| Compound | Symmetry | System | Theory | Remark | Result |
|---|---|---|---|---|---|
| rhombohedral Cs₃SrIn₃I₈ | R3̄m, No. 166 | - | r2SCAN+rVV10 | - | quadrupole coupling size (Sr) 4.57 MHz; highest NQR line (Sr) 0.762 MHz; field gradient Vzz (In) 1.02 ×10²¹ V/m²; field gradient's asymmetry (In) 0.37; quadrupole coupling size (In) 19.1 MHz; highest NQR line (In) 3.15 MHz |
| rhombohedral La₂TiCo₁₆ | R3m, No. 160 | - | r²SCAN | - | field gradient Vzz (Ti) 4.07 ×10²¹ V/m²; field gradient's asymmetry (Ti) 0.00; quadrupole coupling size (Ti) 24.3 MHz; highest NQR line (Ti) 5.21 MHz |
| BaSnI4 | C2/m | - | r2SCAN+rVV10 | - | electrons per atom (filled shells, Ba 5p) 6.0; band centre from the valence band top (filled shells, Ba 5p) -12.67 eV; electrons per atom (filled shells, Sn 5s) 2.0; band centre from the valence band top (filled shells, Sn 5s) -5.25 eV; electrons per atom (filled shells, Sn 5p) 1.7; electrons per atom (filled shells, I 5p) 5.5 |
| monoclinic Cu₄Rh₂NiAl₇ | C2/m, No. 12 | - | SOGGA | - | density of states within about 0.4 eV of the Fermi level 0.272 states/eV per atom |
| MgPtO3 | R3c | holes | HSE06 + spin-orbit coupling | - | Seebeck coefficient at 900 K (doping 1e+18 per cm³) 812 μV/K; Seebeck coefficient at 900 K (doping 1e+19 per cm³) 614 μV/K; Seebeck coefficient at 900 K (doping 1e+20 per cm³) 416 μV/K; Seebeck coefficient at 900 K (doping 1e+21 per cm³) 219 μV/K |
| tetragonal CaPt₂GaAl | I4̄m2, No. 119 | - | r²SCAN | - | interband ε2 (3 eV) 7.0; interband ε2 (5 eV) 4.5 |
| La2C2Te | C2/c | - | r²SCAN | - | electrons per atom (filled shells, Te 5s) 1.6; band centre from the Fermi level (filled shells, Te 5s) -11.36 eV; electrons per atom (filled shells, Te 5p) 4.5; band centre from the Fermi level (filled shells, Te 5p) -2.96 eV |
| orthorhombic ZrSnTe₄ | Cmc2₁, No. 36 | CB electrons | r2SCAN + spin-orbit coupling | The undoped crystal's own electrons and holes change the coefficient by 10 μV/K or more up to 10¹⁹ per cm³ at 600 K and up to 10²⁰ at 900 K, and the second set's often at heavier doping and lower temperature too. Those values, of which some even have their sign reversed, hang on the gap, and on giving electrons and holes the same relaxation time. r2SCAN usually makes a gap too narrow. HSE06 gives these bands a gap of 0.50 eV | highest power factor over relaxation time (300 K) 7.7 ×10¹⁰ W/(m K² s); highest power factor over relaxation time (600 K) 17 ×10¹⁰ W/(m K² s); highest power factor over relaxation time (900 K) 23 ×10¹⁰ W/(m K² s) |
| monoclinic Ca₂PtSnO₆ | P2₁/c, No. 14 | Pt_Ca | DD-RSH-CAM | further charges may be stable | transition level above valence band (+2/+1) 1.35 eV; transition level below conduction band (+2/+1) 2.35 eV; transition level above valence band (+1/0) 1.98 eV; transition level below conduction band (+1/0) 1.72 eV |
| monoclinic Y₄Fe₃C₅ | C2/m, No. 12 | - | r²SCAN | - | plasma frequency 1.14 eV; rms Fermi velocity 1.51 ×10⁵ m/s; resistivity times mean free path 63.0 ×10⁻¹⁶ Ω m²; lowest plasma frequency 0.83 eV; highest plasma frequency 1.33 eV; resistivity times mean free path along best axis 50.6 ×10⁻¹⁶ Ω m² |
| orthorhombic GeAsSe(001) with a hexagonal C(0001) overlayer | - | - | r2SCAN+rVV10 with HSE06 band edges | this method failed a lab check: a barrier's change between two metals on one substrate | electron barrier 0.716 eV; hole barrier 1.56 eV |
| BaSrZnTe3 | Pnma | - | r2SCAN+rVV10 | - | electron mass (along b) 0.19 m_e; electron mass (along a) 0.81 m_e; electron mass (along c) 1.4 m_e |